Computed values

1. Cu7Cs in P-3m1: r2SCAN+rVV10 unit cell volume (Z = 8) 1431 Å³
2. Zn2CdMgSeTe3 in Pm: WC unit cell volume 237.8 Å³, number of formula units Z 1
3. N2H8W3S13 in P31m: HSE06+D3 unit cell volume 490.6 Å³, number of formula units Z 1, volume per atom 18.87 Å³
4. ordered PdAl0.25Ga0.75 in Im-3m: HSE06 hybrid DFT unit cell volume 231.4 Å³, number of atoms in the cell 16
5. RbNaBa2P2 in P-4m2: DFT (PBEsol) unit cell volume 207.0 Å³, number of atoms in the cell 6
6. BaAl2ZrO6 in R32: DFT (PBE) unit cell volume (hexagonal axes) 338.2 Å³, number of atoms in the cell 30, volume per atom 11.27 Å³
7. Al4PbCaO8 in Imm2: r2SCAN meta-GGA unit cell volume (Z = 2) 359.8 Å³, volume per atom 12.85 Å³
8. ordered PbSi0.25Ge0.75 in R3m: r2SCAN+rVV10 unit cell volume (hexagonal axes, 24 atoms) 713.6 Å³, volume per atom 29.73 Å³
9. spinel MnFe2O4 in Fd-3m: r2SCAN+U+rVV10 unit cell volume (56 atoms) 616.0 Å³
10. Sc4SiS2 in Cmcm: r2SCAN meta-GGA unit cell volume (28 atoms) 539.8 Å³
11. ReMo2 in Fmmm: DFT (PBEsol) unit cell volume (12 atoms) 181.1 Å³
12. TlNa2PS4 in I-42m: r2SCAN+SOC unit cell volume (Z = 2) 398.4 Å³, volume per atom 24.90 Å³
13. CaAl2C2 in P-3m1: optPBE-vdW unit cell volume 65.87 Å³, number of atoms in the cell 5, volume per atom 13.17 Å³
14. diplatinum silicide (Pt2Si) in P63/mmc: rSCAN unit cell volume (Z = 2) 89.90 Å³
15. NiSrS3 in P63/mmc: OFR2 unit cell volume 196.4 Å³, number of atoms in the cell 10
16. GeI3 in R-3: rev-vdW-DF2 unit cell volume (hexagonal axes, 24 atoms) 1003 Å³
17. PbGeCl4 in Pmn21: DFT (PBE) unit cell volume (12 atoms) 392.0 Å³
18. AlBe2SbTe2 in Imm2: r2SCAN+rVV10 unit cell volume 295.7 Å³, number of formula units Z 2, volume per atom 24.64 Å³
19. ordered ScSn0.5Ge0.5SbTe4 in Pm: rev-vdW-DF2 unit cell volume (14 atoms) 428.7 Å³
20. Rh3RuZr4 in Amm2: DFT (PBEsol) unit cell volume 279.7 Å³, number of formula units Z 2
21. Sc3Pt4In in R-3m: r2SCAN meta-GGA unit cell volume (hexagonal axes, 24 atoms) 424.3 Å³, volume per atom 17.68 Å³
22. NiIr3La2P4 in P-4m2: CHGNet 0.3.0 (machine-learned potential) unit cell volume 169.2 Å³, number of formula units Z 1
23. Al3Y2BN6 in Cm: PET-OMAD-S+D3(BJ) (machine-learned potential) unit cell volume 273.6 Å³, number of atoms in the cell 24
24. CoAlIr4Pt6 in Amm2: HSE06 hybrid DFT (remark: not the ground state; doubtful) unit cell volume 348.9 Å³, number of formula units Z 2
25. full-Heusler MnFe2Si: r2SCANh unit cell volume 190.6 Å³, number of formula units Z 4
26. CuPt-ordered GaP0.5As0.5: GFN1-xTB (tight binding) unit cell volume (hexagonal axes, 12 atoms) 277.9 Å³
27. Mg3GeN in Pm-3m: r2SCAN+SOC unit cell volume (5 atoms) 76.06 Å³
28. Sc4BC4 in I4/mmm: r2SCAN meta-GGA unit cell volume 224.8 Å³, number of atoms in the cell 18, volume per atom 12.49 Å³
29. trigonal barium disilicide: rMS-RPBEl unit cell volume (Z = 1) 77.19 Å³
30. ordered W0.5Mo0.5S0.5Te1.5 in Pmc21: rev-vdW-DF2 unit cell volume 285.4 Å³, number of atoms in the cell 12
31. ordered Sr0.5Ca0.5RhSn in Imma: DFT (PBEsol) unit cell volume (24 atoms) 572.5 Å³
32. Hf2C in R-3m: DFT-LDA unit cell volume (hexagonal axes) 140.1 Å³, number of atoms in the cell 9